Computed values

Task: estimate the PBEsol, harmonic result for LiSbTeO6 in P312 (element: Li).
Answer: upper bound over lower bound of the lowest phononic bandgap from DFT-PBEsol (taken as 1 without a gap) 1.22, zero-point vibrational energy calculated with PBEsol 70.1 meV/atom, S_vib (298 K, PBEsol) 171.0 J/(mol K), PBEsol harmonic phonon heat capacity C_V at 298 K 166.5 J/(mol K), mean vibration frequency ⟨ω⟩ of lithium atoms with the PBEsol functional 165 1/cm and Li RMS thermal displacement per Cartesian direction at 298 K from PBEsol 0.229 Å

Q: What does PBEsol, harmonic give for SrIr2Ge2 in I4/mmm (element: Ge)?
A: The upper bound over lower bound of the lowest phononic bandgap from DFT-PBEsol (taken as 1 without a gap) is 1.51, the zero-point vibrational energy calculated with PBEsol is 29.3 meV/atom, the S_vib (298 K, PBEsol) is 175.0 J/(mol K), the mean vibration frequency ⟨ω⟩ of germanium atoms with the PBEsol functional is 205 1/cm, the average force constant of the Ge atoms from DFT-PBEsol is 194 N/m and the Ge RMS thermal displacement per Cartesian direction at 0 K from PBEsol is 0.037 Å.

Q: What does PBEsol, harmonic give for LaRhIn5 in P4/mmm (element: In)?
A: The upper bound over lower bound of the lowest phononic bandgap from DFT-PBEsol (taken as 1 without a gap) is 1, the zero-point vibrational energy calculated with PBEsol is 20.8 meV/atom, the S_vib (298 K, PBEsol) is 298.2 J/(mol K), the PBEsol harmonic phonon heat capacity C_V at 298 K is 170.1 J/(mol K), the mean vibration frequency ⟨ω⟩ of indium atoms with the PBEsol functional is 104 1/cm and the In RMS thermal displacement per Cartesian direction at 298 K from PBEsol is 0.099 Å.

Task: estimate the PBEsol, harmonic result for Li2ZnSi in F-43m (element: Zn).
Answer: upper bound over lower bound of the lowest phononic bandgap from DFT-PBEsol (taken as 1 without a gap) 1.1, zero-point vibrational energy calculated with PBEsol 49.1 meV/atom, S_vib (298 K, PBEsol) 95.2 J/(mol K), mean vibration frequency ⟨ω⟩ of zinc atoms with the PBEsol functional 134 1/cm, average force constant of the Zn atoms from DFT-PBEsol 84 N/m and Zn RMS thermal displacement per Cartesian direction at 0 K from PBEsol 0.0472 Å

Q: What does PBEsol, harmonic give for Ti2WGe2 in P4/mbm (element: Ge)?
A: The upper bound over lower bound of the lowest phononic bandgap from DFT-PBEsol (taken as 1 without a gap) is 1, the zero-point vibrational energy calculated with PBEsol is 38.7 meV/atom, the S_vib (298 K, PBEsol) is 141.0 J/(mol K), the mean vibration frequency ⟨ω⟩ of germanium atoms with the PBEsol functional is 219 1/cm, the average force constant of the Ge atoms from DFT-PBEsol is 228 N/m and the Ge RMS thermal displacement per Cartesian direction at 0 K from PBEsol is 0.035 Å.

Task: estimate the PBEsol, harmonic result for Cs2TeO3 in P31m.
Answer: upper bound over lower bound of the lowest phononic bandgap from DFT-PBEsol (taken as 1 without a gap) 1.7, zero-point vibrational energy calculated with PBEsol 38.8 meV/atom and S_vib (298 K, PBEsol) 235.8 J/(mol K)

Task: estimate the PBEsol, harmonic result for B2SO6 in Ibam.
Answer: upper bound over lower bound of the lowest phononic bandgap from DFT-PBEsol (taken as 1 without a gap) 1.11, zero-point vibrational energy calculated with PBEsol 115.6 meV/atom and S_vib (298 K, PBEsol) 101.7 J/(mol K)

Q: What does PBEsol, harmonic give for Zr2BN in Cmcm?
A: The upper bound over lower bound of the lowest phononic bandgap from DFT-PBEsol (taken as 1 without a gap) is 1.55, the zero-point vibrational energy calculated with PBEsol is 68.0 meV/atom, the S_vib (298 K, PBEsol) is 71.2 J/(mol K) and the PBEsol harmonic phonon heat capacity C_V at 298 K is 75.6 J/(mol K).

Task: estimate the PBEsol, harmonic result for Ca3Mg4Si4 in Immm.
Answer: upper bound over lower bound of the lowest phononic bandgap from DFT-PBEsol (taken as 1 without a gap) 1, zero-point vibrational energy calculated with PBEsol 38.8 meV/atom and S_vib (298 K, PBEsol) 306 J/(mol K)

As measured, InS (Pnnm) has a standard entropy of 67 J/(mol K) (298.15 K).
Task: estimate the PBEsol, harmonic result for indium monosulfide (InS) in P4_2/m (element: In).
Answer: upper bound over lower bound of the lowest phononic bandgap from DFT-PBEsol (taken as 1 without a gap) 1.34, zero-point vibrational energy calculated with PBEsol 31.1 meV/atom, S_vib (298 K, PBEsol) 75.2 J/(mol K), mean vibration frequency ⟨ω⟩ of indium atoms with the PBEsol functional 115 1/cm, average force constant of the In atoms from DFT-PBEsol 131 N/m and In RMS thermal displacement per Cartesian direction at 0 K from PBEsol 0.0453 Å

Task: estimate the PBEsol, harmonic result for Pb3SnTe4 in R-3m.
Answer: upper bound over lower bound of the lowest phononic bandgap from DFT-PBEsol (taken as 1 without a gap) 1, zero-point vibrational energy calculated with PBEsol 13.4 meV/atom and S_vib (298 K, PBEsol) 424.0 J/(mol K)

Task: estimate the PBEsol, harmonic result for BaAg2S2 in P-3m1 (element: Ag).
Answer: upper bound over lower bound of the lowest phononic bandgap from DFT-PBEsol (taken as 1 without a gap) 1.37, zero-point vibrational energy calculated with PBEsol 24.2 meV/atom, S_vib (298 K, PBEsol) 209.0 J/(mol K), mean vibration frequency ⟨ω⟩ of silver atoms with the PBEsol functional 67 1/cm, average force constant of the Ag atoms from DFT-PBEsol 35 N/m and Ag RMS thermal displacement per Cartesian direction at 0 K from PBEsol 0.0512 Å

Task: estimate the PBEsol, harmonic result for SrOsSi in P4/nmm.
Answer: upper bound over lower bound of the lowest phononic bandgap from DFT-PBEsol (taken as 1 without a gap) 1.88, zero-point vibrational energy calculated with PBEsol 35.5 meV/atom, S_vib (298 K, PBEsol) 99.3 J/(mol K) and PBEsol harmonic phonon heat capacity C_V at 298 K 68.4 J/(mol K)

In the lab, Rb2CrO4 (orthorhombic, Pnma) shows a standard entropy of 218 J/(mol K) (298 K).
Task: estimate the PBEsol, harmonic result for rubidium chromate (Rb2CrO4) in C2/m.
Answer: upper bound over lower bound of the lowest phononic bandgap from DFT-PBEsol (taken as 1 without a gap) 1.99, zero-point vibrational energy calculated with PBEsol 59.1 meV/atom, S_vib (298 K, PBEsol) 208.6 J/(mol K) and PBEsol harmonic phonon heat capacity C_V at 298 K 137.9 J/(mol K)

Task: estimate the PBEsol, harmonic result for YSc2UO6 in Pmc2_1.
Answer: upper bound over lower bound of the lowest phononic bandgap from DFT-PBEsol (taken as 1 without a gap) 1, zero-point vibrational energy calculated with PBEsol 56.2 meV/atom and S_vib (298 K, PBEsol) 221 J/(mol K)

Task: estimate the PBEsol, harmonic result for Na2ZnGaH2 in R3m.
Answer: upper bound over lower bound of the lowest phononic bandgap from DFT-PBEsol (taken as 1 without a gap) 1.11, zero-point vibrational energy calculated with PBEsol 65.3 meV/atom and S_vib (298 K, PBEsol) 162.6 J/(mol K)

Q: What does PBEsol, harmonic give for Mg3BeSe4 in I-42m?
A: The upper bound over lower bound of the lowest phononic bandgap from DFT-PBEsol (taken as 1 without a gap) is 1.32, the zero-point vibrational energy calculated with PBEsol is 40.0 meV/atom and the S_vib (298 K, PBEsol) is 244.0 J/(mol K).

Q: What does PBEsol, harmonic give for cubic rubidium hexafluoromanganate(IV) (Rb2MnF6)?
A: The upper bound over lower bound of the lowest phononic bandgap from DFT-PBEsol (taken as 1 without a gap) is 1.65, the zero-point vibrational energy calculated with PBEsol is 46.4 meV/atom, the S_vib (298 K, PBEsol) is 286.2 J/(mol K), the PBEsol harmonic phonon heat capacity C_V at 298 K is 190.8 J/(mol K) and the PBEsol frequency of the octahedral tilting mode (imaginary modes shown as negative) is 61 1/cm.

Q: What does PBEsol, harmonic give for Gd2Cu5Ga12 in I4/mmm?
A: The upper bound over lower bound of the lowest phononic bandgap from DFT-PBEsol (taken as 1 without a gap) is 1.19, the zero-point vibrational energy calculated with PBEsol is 26.9 meV/atom and the S_vib (298 K, PBEsol) is 703 J/(mol K).

Task: estimate the PBEsol, harmonic result for V5OsSi2 in P-4m2.
Answer: upper bound over lower bound of the lowest phononic bandgap from DFT-PBEsol (taken as 1 without a gap) 1, zero-point vibrational energy calculated with PBEsol 49.6 meV/atom, S_vib (298 K, PBEsol) 175.2 J/(mol K) and PBEsol harmonic phonon heat capacity C_V at 298 K 172.8 J/(mol K)

Q: What does PBEsol, harmonic give for Cs3Mg2F7 in I4/mmm?
A: The upper bound over lower bound of the lowest phononic bandgap from DFT-PBEsol (taken as 1 without a gap) is 1.28, the zero-point vibrational energy calculated with PBEsol is 38.6 meV/atom, the S_vib (298 K, PBEsol) is 361 J/(mol K) and the PBEsol harmonic phonon heat capacity C_V at 298 K is 271 J/(mol K).

Task: estimate the PBEsol, harmonic result for NaLi2Br3 in Cmc2_1.
Answer: upper bound over lower bound of the lowest phononic bandgap from DFT-PBEsol (taken as 1 without a gap) 1.18, zero-point vibrational energy calculated with PBEsol 30.0 meV/atom, S_vib (298 K, PBEsol) 241.8 J/(mol K) and PBEsol harmonic phonon heat capacity C_V at 298 K 139.2 J/(mol K)

Task: estimate the PBEsol, harmonic result for Sr6GaGe in P-6.
Answer: upper bound over lower bound of the lowest phononic bandgap from DFT-PBEsol (taken as 1 without a gap) 1, zero-point vibrational energy calculated with PBEsol 16.4 meV/atom and S_vib (298 K, PBEsol) 387.2 J/(mol K)

Task: estimate the PBEsol, harmonic result for LaAu2Si2 in I4/mmm (element: Au).
Answer: upper bound over lower bound of the lowest phononic bandgap from DFT-PBEsol (taken as 1 without a gap) 1.1, zero-point vibrational energy calculated with PBEsol 29.8 meV/atom, S_vib (298 K, PBEsol) 188.5 J/(mol K), mean vibration frequency ⟨ω⟩ of gold atoms with the PBEsol functional 91 1/cm, average force constant of the Au atoms from DFT-PBEsol 137 N/m and Au RMS thermal displacement per Cartesian direction at 0 K from PBEsol 0.0351 Å

Task: estimate the PBEsol, harmonic result for hexagonal lithium zinc antimonide (LiZnSb) in P6_3mc (element: Sb).
Answer: upper bound over lower bound of the lowest phononic bandgap from DFT-PBEsol (taken as 1 without a gap) 1, zero-point vibrational energy calculated with PBEsol 28.5 meV/atom, S_vib (298 K, PBEsol) 108.6 J/(mol K), mean vibration frequency ⟨ω⟩ of antimony atoms with the PBEsol functional 113 1/cm, average force constant of the Sb atoms from DFT-PBEsol 111 N/m and Sb RMS thermal displacement per Cartesian direction at 0 K from PBEsol 0.0396 Å

Task: estimate the PBEsol, harmonic result for LuAuSn in F-43m (element: Au).
Answer: upper bound over lower bound of the lowest phononic bandgap from DFT-PBEsol (taken as 1 without a gap) 1.07, zero-point vibrational energy calculated with PBEsol 20.9 meV/atom, S_vib (298 K, PBEsol) 126.9 J/(mol K), mean vibration frequency ⟨ω⟩ of gold atoms with the PBEsol functional 100 1/cm, average force constant of the Au atoms from DFT-PBEsol 131 N/m and Au RMS thermal displacement per Cartesian direction at 0 K from PBEsol 0.0319 Å

Task: estimate the PBEsol, harmonic result for CaNiSi3 in I4mm.
Answer: upper bound over lower bound of the lowest phononic bandgap from DFT-PBEsol (taken as 1 without a gap) 1, zero-point vibrational energy calculated with PBEsol 44.9 meV/atom and S_vib (298 K, PBEsol) 123.0 J/(mol K)

Task: estimate the PBEsol, harmonic result for kyawthuite (bismuth antimonate) (BiSbO4).
Answer: upper bound over lower bound of the lowest phononic bandgap from DFT-PBEsol (taken as 1 without a gap) 1.07, zero-point vibrational energy calculated with PBEsol 62.6 meV/atom and S_vib (298 K, PBEsol) 131.4 J/(mol K)

Task: estimate the PBEsol, harmonic result for CsNaThTe3 in Cmcm (element: Cs).
Answer: upper bound over lower bound of the lowest phononic bandgap from DFT-PBEsol (taken as 1 without a gap) 1.17, zero-point vibrational energy calculated with PBEsol 17.7 meV/atom, S_vib (298 K, PBEsol) 295.8 J/(mol K), mean vibration frequency ⟨ω⟩ of cesium atoms with the PBEsol functional 46 1/cm, average force constant of the Cs atoms from DFT-PBEsol 19 N/m and Cs RMS thermal displacement per Cartesian direction at 0 K from PBEsol 0.0549 Å

Task: estimate the PBEsol, harmonic result for BaIn2O4 in Fd-3m.
Answer: upper bound over lower bound of the lowest phononic bandgap from DFT-PBEsol (taken as 1 without a gap) 1.06, zero-point vibrational energy calculated with PBEsol 50.4 meV/atom and S_vib (298 K, PBEsol) 177.1 J/(mol K)

Q: What does PBEsol, harmonic give for YAcS2 in R-3m?
A: The upper bound over lower bound of the lowest phononic bandgap from DFT-PBEsol (taken as 1 without a gap) is 1.9, the zero-point vibrational energy calculated with PBEsol is 33.3 meV/atom, the S_vib (298 K, PBEsol) is 132.8 J/(mol K) and the PBEsol harmonic phonon heat capacity C_V at 298 K is 92.8 J/(mol K).

Measurements on PbCl2 (Pnma) find a standard entropy of 32.6 cal/(mol K) (single crystal, 298 K).
Task: estimate the PBEsol, harmonic result for PbCl2 in Fm-3m.
Answer: upper bound over lower bound of the lowest phononic bandgap from DFT-PBEsol (taken as 1 without a gap) 1, zero-point vibrational energy calculated with PBEsol 19.9 meV/atom and S_vib (298 K, PBEsol) 136.8 J/(mol K)